First-principles data

At the r²SCAN level, LaYV2O8 (I-4m2) shows a nearest neighbours (V–O) of 1.71 Å, a nearest neighbours (Y–O) of 2.37 Å and a nearest neighbours (La–O) of 2.42 Å.

According to r²SCAN+rVV10, C12H16Cl2CuN8 (C2/c, no. 15) has a mean Bader charge (Cu) of 1.15 e, a mean Bader charge (C) of 0.29 e, a mean Bader charge (N) of -0.82 e, a mean Bader charge (H) of 0.22 e and a mean Bader charge (Cl) of -0.78 e.

According to r²SCAN, Sr3LaMg8 (R3m) has a reflectance (450 nm) of 48 %, a reflectance (550 nm) of 71 %, a reflectance (633 nm) of 76 % and a reflectance (650 nm) of 75 %.

At the LDA level, FeGaLa2O6 (R-3, no. 148) (remark: not the ground state) shows a magnetic moment of 0.50 μB per atom.

Measurements on NbS2Cl2 (C2/m) find a band gap of 1.89 eV (single crystal, 298 K, indirect, optical absorption). At the RPBE level, NbS2Cl2 (C2/m, no. 12) (remark: it relaxed far from the starting structure) shows a theoretical band gap of 1.62 eV.

According to r²SCAN+rVV10, InPdTe4 (C2/m, no. 12) has a bulk modulus of 53 GPa.

At the r²SCAN+rVV10 level, C7H5IO (P21/c, no. 14) shows an electrons per atom (filled shells, C 2p) of 2.7, a band centre from the valence band top (filled shells, C 2p) of -4.64 eV, an electrons per atom (filled shells, H 1s) of 0.7, a band centre from the valence band top (filled shells, H 1s) of -5.72 eV, an electrons per atom (filled shells, O 2p) of 4.6 and a band centre from the valence band top (filled shells, O 2p) of -3.47 eV.

At the HSE06 level, In2Ir2Sr (I4/mmm, no. 139) shows a bulk modulus of 108 GPa.